At the r2SCAN+rVV10 level, Ba2SnGeN (space group P21/m) shows a DOS at the Fermi level (SOC included) of 0.30 per eV per atom.
According to r2SCAN meta-GGA, Sc5ZrAu6 (space group No. 71) has an average Bader charge of Sc of 1.64 e, an average Bader charge of Zr of 1.38 e and an average Bader charge of Au of -1.60 e.
At the r2SCAN meta-GGA level, MgAg6Au (space group No. 123) shows a formation energy of -0.1 eV per atom.
According to r2SCAN meta-GGA, Mg4Ni3Pd (space group No. 166) has a N(E_F) of 0.31 per eV per atom.